Computed values

tetragonal BaCuAsF (space group P4/nmm) by DFT (r2SCAN) => net spin moment 0.00 μB/atom
hexagonal ZrSSe (space group P63mc), neutral vacant Se site, 24-atom cell by r²SCAN+rVV10 (remark: doubtful: the moment doesn't fit the electron count, so bands are partly filled on this k-mesh) => calculated width of the largest electronic gap close to E_F 0.249 eV, calculated E_LUMO − E_HOMO 0.000 eV; vs measured: ZrSSe (P-3m1): band gap = 1.46 eV (single crystal, n-type, approximate)
AlB2-type BaGa2 (space group P6/mmm) by DFT (r2SCAN) => Drude plasma frequency in the a direction 3.4 eV, c-axis plasma frequency 1.7 eV
alpha-gallium germanium telluride, interstitial H atom, in the growth that favours it most by r²SCAN+rVV10 with HSE06 band edges => formation energy E_f of the defect with charge +1 for a Fermi level at the top of the valence band 1.72 eV, formation energy E_f of the defect with charge -1 for a Fermi level at the top of the valence band 2.06 eV
tetragonal CuAuAl2Te4 (space group I-4) by HSE06 + spin-orbit coupling => Seebeck coefficient S_a of the undoped material at 900 K -538 μV K⁻¹, undoped c-axis Seebeck coefficient at 900 K -471 μV K⁻¹
monoclinic Cu2ZnSiTeS3 (space group Cm), Pm-for-Cu substitution by hybrid DFT (HSE06) (remark: further charges may be stable; 4f levels left out) => (2+/1+) defect level above the top of the valence band 1.03 eV, (2+/1+) defect level below the bottom of the conduction band 0.82 eV, (1+/0) defect level above the top of the valence band 1.59 eV, (1+/0) defect level below the bottom of the conduction band 0.26 eV
hexagonal Sc6NiP2 (space group P-62m) by DFT (r2SCAN) => net spin moment 0.51 μB/atom
rhombohedral Cd2Zn5Se7 (space group R3m) by DFT (r2SCAN) => crystallographic density D_x 5.370 g cm⁻³, ⟨d_NN⟩ 2.477 Å, lattice parameter along the a axis 4.084 Å, lattice constant c 70.94 Å, ⟨d⟩ from the Se site to its 4 NNs 2.515 Å
monoclinic Ti3WMo2B4 (space group Pm) by DFT (r2SCAN) => atomic volume 11.4 Å3/atom
a-Sn0.4In0.33Ge0.27O1.83 by r²SCAN with HSE06's shift (remark: a learned potential made the glass) => real part of the refractive index at 633 nm 2.049
cubic nitrosonium hexafluoroarsenate (space group Pa-3) by hybrid DFT (HSE06) => calculated direct band gap 5.02 eV
monoclinic CaMnAs2O7 (space group P21/c) by r²SCAN+U => average Bader volume of Ca 12.2 Å³, average Bader volume of Mn 11.9 Å³, average Bader volume of As 7.8 Å³, average Bader volume of O 16.1 Å³
tetragonal YbAu4 (space group I4/m) by DFT (r2SCAN) => net spin moment 0.00 μB/atom
BaVO2(PO4) (space group P21/c), electrons by r²SCAN + spin-orbit coupling (remark: The electrons are so heavy that they may hop rather than move in bands, which the calculation assumes) => absolute Seebeck coefficient S(T = 300 K) at doping level N = 1e+18 cm⁻³ -726 μV K⁻¹, absolute Seebeck coefficient S(T = 300 K) at doping level N = 1e+19 cm⁻³ -528 μV K⁻¹, absolute Seebeck coefficient S(T = 300 K) at doping level N = 1e+20 cm⁻³ -329 μV K⁻¹, absolute Seebeck coefficient S(T = 300 K) at doping level N = 1e+21 cm⁻³ -133 μV K⁻¹
tetragonal CaAlGeF (space group P4/nmm), at 300 K by DFT (r2SCAN) => κ_L along a 6.8 W/(m·K), κ_lat (b axis) 6.8 W/(m·K), κ_ph ∥ c 2.8 W/(m·K)
ZnAg3 (space group Pmmm), on the lattice of MgAg3 by DFT (PBEsol) => electron-phonon coupling constant λ 0.343, mean free path of electrons at 300 K 17.14 nm
larnite (dicalcium silicate) by DFT (r2SCAN) => root-mean-square displacement of Ca along one axis at 0 K 0.048 Å, root-mean-square displacement of Si along one axis at 0 K 0.041 Å, root-mean-square displacement of O along one axis at 0 K 0.059 Å
trigonal Cs2Ga6Ge3S14 (space group P-3m1) by r²SCAN+rVV10 => mean atoms-in-molecules (AIM) charge on Cs 0.84 e, mean atoms-in-molecules (AIM) charge on Ga 1.29 e, mean atoms-in-molecules (AIM) charge on Ge 1.01 e, mean atoms-in-molecules (AIM) charge on S -0.89 e
orthorhombic Ba4SbAsO (space group Cmcm) by r²SCAN+rVV10 => elastic stiffness C44 15.4 GPa, elastic stiffness C55 30.4 GPa, elastic stiffness C66 19.7 GPa
tetragonal Ti3AuIn2 (space group P4/mmm), on the lattice of Sc3AuIn2 by DFT (PBEsol) => net spin moment 0.17 μB/atom
Hf2Mo3Si4 (space group P21/c) by DFT (r2SCAN) => mean atoms-in-molecules (AIM) charge on Hf 1.53 e, mean atoms-in-molecules (AIM) charge on Mo 0.14 e, mean atoms-in-molecules (AIM) charge on Si -0.87 e
orthorhombic ZrTa2C2 (space group Immm) by DFT (r2SCAN) => mean atoms-in-molecules (AIM) charge on Zr 1.68 e, mean atoms-in-molecules (AIM) charge on Ta 1.28 e, mean atoms-in-molecules (AIM) charge on C -2.12 e
triclinic C16H13ClO2S (space group P-1), F-for-O substitution, site 2i at 0.31 0.68 0.3 by r²SCAN+rVV10 with HSE06 band edges => (1+/0) defect level above the top of the valence band 0.72 eV, (1+/0) defect level below the bottom of the conduction band 2.76 eV, (0/1-) defect level above the top of the valence band 1.68 eV, (0/1-) defect level below the bottom of the conduction band 1.80 eV
orthorhombic Ga2Ge (space group Cmcm) by DFT (r2SCAN) => net spin moment 0.00 μB/atom